Calculated properties

| compound | space group | system | method | remark | result |
|---|---|---|---|---|---|
| yttrium aluminum nitride (YAlN<sub>2</sub>) | P-4m2, no. 115 | neutral antisite Al on the Y sublattice, 32-atom cell, from the pure elements | LDA | doubtful: it includes the strain energy of another functional's geometry | E<sub>f</sub> 0.3 eV |
| chalcopyrite CdGeP2 | I-42d | Al on Ge's site | r2SCAN with HSE06 band edges | - | acceptor ionization energy (0/1-) 0.02 eV; (0/1-) level's depth below the conduction band minimum 1.65 eV |
| ScN(100)/WSe<sub>2</sub>(0001) interface | - | - | r2SCAN+rVV10 | - | separation work 0.467 J/m^2; d<sub>min</sub> (film–substrate) 3.13 Å; interfacial dipole energy -0.169 eV |
| Y<sub>4</sub>AsSe<sub>3</sub> | Cmmm, no. 65 | - | r²SCAN | - | main component V<sub>zz</sub> of the EFG tensor at As -0.74 ×10²¹ V/m²; quadrupole asymmetry parameter for arsenic 0.58; abs(C<sub>Q</sub>) for As 5.59 MHz; As NQR frequency ν<sub>NQR</sub> (highest line) 2.95 MHz |
| baddeleyite-type HfO<sub>2</sub> | - | H interstitial adjacent to O-site N | PBE0 | - | binding energy for (N<sub>O</sub>-H<sub>i</sub>)<sup>2+</sup> from N<sub>O</sub><sup>1+</sup> + H<sub>i</sub><sup>1+</sup> (positive = bound) 0.77 eV; binding energy for (N<sub>O</sub>-H<sub>i</sub>)<sup>0</sup> from N<sub>O</sub><sup>1-</sup> + H<sub>i</sub><sup>1+</sup> (positive = bound) 0.94 eV; binding energy for (N<sub>O</sub>-H<sub>i</sub>)<sup>2-</sup> from N<sub>O</sub><sup>1-</sup> + H<sub>i</sub><sup>1-</sup> (positive = bound) -0.11 eV |
| YSiTe<sub>3</sub> | P-31m, no. 162 | electrons as charge carriers | r2SCAN with spin–orbit coupling | The undoped crystal's own electrons and holes change the coefficient by 10 μV/K or more up to 10¹⁸ per cm³ at 900 K, and the second set's often at heavier doping and lower temperature too. Those values hang on the gap, and on giving electrons and holes the same relaxation time. r2SCAN usually makes a gap too narrow. HSE06 gives these bands a gap of 1.21 eV | Seebeck coefficient at 600 K and a carrier concentration of 1e+18 cm⁻³ -598 μV/K; Seebeck coefficient at 600 K and a carrier concentration of 1e+19 cm⁻³ -401 μV/K; Seebeck coefficient at 600 K and a carrier concentration of 1e+20 cm⁻³ -213 μV/K; Seebeck coefficient at 600 K and a carrier concentration of 1e+21 cm⁻³ -63 μV/K |
| (H3O)Br·H2O | P21/c | - | r2SCAN with spin–orbit coupling | - | r2SCAN band gap with spin-orbit coupling 4.96 eV |
| scandium hafnium cobalt silicide (ScHfCoSi<sub>2</sub>) | C2/m, no. 12 | - | r²SCAN | - | electronic density of states N(E<sub>F</sub>) with SO coupling 0.41 per eV per atom; binding energy per atom relative to free atoms (SOC included) 5.62 eV atom⁻¹ |
| RbKNaCuF<sub>6</sub> | F-43m, no. 216 | - | GGA-PBEsol | - | atomic volume 14 A^3/atom |
| La-Mn-Sn compound La<sub>4</sub>MnSn<sub>8</sub> | Pmm2, no. 25 | - | r²SCAN | - | magnetization M 0.0 μB per atom |
| ordered BaTa<sub>0.5</sub>Nb<sub>0.5</sub>O<sub>3</sub> | Fm-3m, no. 225 | - | r²SCAN | - | 5p orbital population per Ba atom (occupied states) 5.9; occupied Ba 5p band centre relative to E<sub>F</sub> -14.20 eV; 5d orbital population per Ta atom (occupied states) 2.7; occupied Ta 5d band centre relative to E<sub>F</sub> -5.80 eV; 4d orbital population per Nb atom (occupied states) 3.0; occupied Nb 4d band centre relative to E<sub>F</sub> -4.71 eV |
| La<sub>4</sub>BiPTe<sub>2</sub> | P2/m, no. 10 | - | r2SCAN+rVV10 | - | K<sub>0</sub> 61 GPa |
| La-Mg-Ir compound La<sub>2</sub>MgIr<sub>2</sub> | Immm, no. 71 | - | r²SCAN | - | K<sub>0</sub> 93 GPa |
| Al2RhO5 | P21/c | - | r²SCAN | the magnetic order is undecided | largest atomic magnetic moment 0.46 μB; net magnetization 0.16 T; magnitude of the spin polarisation of the Fermi-level density of states 93 %; ferromagnetic stabilization energy relative to the lowest competing magnetic order 0.0 meV per magnetic atom |
| CuIn<sub>2</sub>PS<sub>2</sub> | I-4m2, no. 119 | - | r²SCAN | doubtful: the gap is so narrow that the bands may be inverted | electron effective mass 0.06 m_0 |
| cubic Y<sub>2</sub>O<sub>3</sub> | Ia-3, no. 206 | O monovacancy adjacent to Y-site Ca | r²SCAN | - | minimum computed energy of the pair at 4.19 Å relative to the pair at its shortest separation (total charge +1) 0.44 eV; minimum computed energy of the pair at 4.33 Å relative to the pair at its shortest separation (total charge +1) 0.35 eV; minimum computed energy of the pair at 4.72 Å relative to the pair at its shortest separation (total charge +1) 0.36 eV |
| cesium rubidium hydride (Cs<sub>2</sub>RbH<sub>3</sub>) | I4/mmm, no. 139 | - | r2SCAN+rVV10 shifted to the HSE06 gap | - | optical absorption edge at 1 μm⁻¹ (direct transitions only) 3.36 eV; calculated absorption onset energy minus bandgap 0.00 eV; optical absorption edge at 10 μm⁻¹ (direct transitions only) 3.91 eV; absorption coefficient at 589 nm from direct transitions 0.00 per μm; ideal solar conversion efficiency of a 0.5 micron thick PV cell without phonon-assisted absorption 1.9 % |
| Ti-Ni-Pd compound TiNi<sub>6</sub>Pd | P4/mmm, no. 123 | - | r²SCAN | - | interband ε<sub>2</sub> averaged over 800–2500 nm 53 |
| OsSeS | P21/c | - | r²SCAN | - | 5d orbital population per Os atom (occupied states) 6.9; DOS-weighted average of E − E<sub>VBM</sub> over occupied Os 5d states -2.47 eV; 4p orbital population per Se atom (occupied states) 4.1; DOS-weighted average of E − E<sub>VBM</sub> over occupied Se 4p states -4.57 eV; 3p orbital population per S atom (occupied states) 4.2; DOS-weighted average of E − E<sub>VBM</sub> over occupied S 3p states -5.03 eV |
| calcium manganese tin oxide (CaMn<sub>2</sub>SnO<sub>6</sub>) | R3, no. 146 | - | r2SCAN+U | - | net magnetization 0.80 T |
| barium copper silicide (BaCu<sub>2</sub>Si<sub>3</sub>) | Cmcm, no. 63 | - | r²SCAN | - | calculated VBM–CBM gap 0.0 eV |
| Pt(001) bonded to BeO(11−20) | - | - | r2SCAN+rVV10 | - | interfacial separation 2.16 Å |
| Ag4CuCl8 | C2/m | - | HSE | - | size of the largest magnetic moment inside any copper atomic sphere 0.62 μB; size of the largest magnetic moment inside any silver atomic sphere 0.35 μB; size of the largest magnetic moment inside any chlorine atomic sphere 0.24 μB |
| Li2B4O7 | I41cd | electrons | r2SCAN with spin–orbit coupling | - | Seebeck coefficient at 600 K and a carrier concentration of 1e+18 cm⁻³ -534 μV/K; Seebeck coefficient at 600 K and a carrier concentration of 1e+19 cm⁻³ -337 μV/K; Seebeck coefficient at 600 K and a carrier concentration of 1e+20 cm⁻³ -154 μV/K; Seebeck coefficient at 600 K and a carrier concentration of 1e+21 cm⁻³ -42 μV/K |
| TaB<sub>2</sub>(10-12)/CuRhO<sub>2</sub>(01-12) interface | - | - | r2SCAN+rVV10 | - | d<sub>min</sub> (film–substrate) 1.47 Å; interfacial dipole energy -0.10 eV |
| Zr-Mn-Ir compound Zr<sub>2</sub>MnIr | P4/mmm, no. 123 | - | r2SCAN with spin–orbit coupling | - | orbital moment of Zr for a-axis magnetisation -0.006 μB |
| Nb-Fe-Co compound Nb<sub>2</sub>Fe<sub>3</sub>Co | P6<sub>3</sub>/mmc, no. 194 | at 4 GPa | PBEsol+DMFT | - | largest screened d-shell local moment in the paramagnetic phase 0.566 μB; max. d-shell μ<sub>inst</sub> 1.875 μB; quasi-particle mass in units of the bare band mass 1.578 |
| GeW<sub>2</sub>O<sub>6</sub> | P4<sub>2</sub>/mnm, no. 136 | temperature: 300 | Boltzmann equation in r2SCAN+U | - | average phonon linewidth-to-frequency ratio at 300 K from the Boltzmann transport equation with r2SCAN+U 1.14 %; relative contribution of phonon coherences to the lattice thermal conductivity at 300 K (BTE, r2SCAN+U) 2.89 % |
| Na3Ca2TaO6 | C2/m | - | r²SCAN | - | abs(C<sub>Q</sub>) for Ta 425 MHz; Ta NQR frequency ν<sub>NQR</sub> (highest line) 81.4 MHz |
| SrPaMo2O8 | I-4 | - | r2SCAN+U | - | valence-band hole effective mass within the ab plane 3.8 m_0; c-axis hole mass m<sub>h</sub>,c 16 m_0 |
| CsCl-type SmCd | Pm-3m, no. 221 | - | r²SCAN | - | total magnetic moment without the 4f contribution 0.49 μB per formula unit; magnetic polarization J with 4f moments omitted 0.11 T; percentage spin polarisation at E<sub>F</sub> without 4f moments 33 |
| Ta<sub>3</sub>AlC<sub>2</sub> MAX phase | - | +1.5% uniaxial strain along [0001] | WC | - | electronic density of states near the Fermi level (within about 0.4 eV) 0.184 states/eV per atom |